Values from experiment

Q: What unit cell volume has been measured for BaPtSb (ordered AlB2 type, P-6m2, Z = 1)?
A: 86.99 Å³.